First-principles data

[r2SCAN+rVV10] Ca2LaNaSe4 (P2/m): magnitude of e²qQ/h at the La site = 28.1 MHz, highest nuclear quadrupole resonance frequency of lanthanum = 6.03 MHz
[HSE06 hybrid DFT] In2Se2S (I41md), Ho on In's site (remark: 4f levels left out): transition level (0/2-) above Ev = 2.21 eV, transition level (0/2-) below Ec = 0.14 eV
[r2SCAN and r2SCAN+rVV10] Li2Nb4O11 (C2/m) (remark: has imaginary modes): high-frequency dielectric constant = 3.83, n = 1.96, double refraction = 0.253, sub-gap reflectivity R = 0.105, electronic polarizability αe = 26.8 Å³ per formula unit, highest polar LO phonon frequency = 967 cm⁻¹
[r2SCAN+rVV10] ZrN(100)/TmNiSb(100) (remark: this method failed a lab check: work of separation): separation work = 2.18 J m⁻²
[r2SCAN meta-GGA] Li11Pt2Au2 (P4/mmm): shear modulus G = 18 GPa, modulus of elasticity = 48 GPa
[r2SCAN + SOC] ferroelectric KDP (H2KO4P): valence-band spin splitting = 12 meV, valence-band spin-splitting strength αv = 0.07 eV Å, CB spin splitting = 0.00 meV
[HSE06 hybrid DFT] Mg30CrSnO32 (P4/mmm): size of the largest magnetic moment inside any chromium atomic sphere = 3.04 μ_B
[r2SCAN+rVV10 shifted to the HSE06 gap] Rb2KBi2Cl9 (P321): refractive index n (λ → ∞) = 1.86, high-frequency dielectric constant = 3.47, optical constant n at 589 nm = 1.93, long-wavelength birefringence = 0.002, 589 nm birefringence = 0.005, Abbe value = 18
[r2SCAN+rVV10] NaLuS2(0001)/MoSe2(0001): separation work = 0.29 J m⁻², shortest film–substrate distance = 2.83 Å, interface dipole barrier = -1.23 eV
[r2SCAN meta-GGA] CaCu3In2 (Cmcm): density of states at the Fermi energy = 0.41 per eV per atom
[r2SCAN meta-GGA] tetragonal Cl3CsSr: average volume per atom = 35.6 Å³/atom
[r2SCAN+D3(BJ)] I4Po (P-1), S_I center (2-fold site), 1 in 24: cell spin magnetic moment = 1 μ_B, maximum local spin moment = 0.484 μ_B
[r2SCAN+U] (110)-oriented GeO4V surface (I41md), terminated by 2 O, with GeV beneath: O surface-atom displacement along the outward normal, referenced to the slab center = 0.09 Å
[r2SCAN+rVV10] AgGd2RbS4 (Cmcm): magnetic moment per atom = 0.00 μB per atom
[r2SCAN meta-GGA] (101)-oriented Ir4PtV5 surface (P4/mmm), 10.7 Å film (remark: doubtful: the cells may differ in a second way, such as a distortion that only some of them made, so their differences needn't come from the stated change): surface energy γ = 2.83 J m⁻²
[GGA-PBEsol] Nb8Ni3Ru (C2/m): bulk modulus B0 = 203 GPa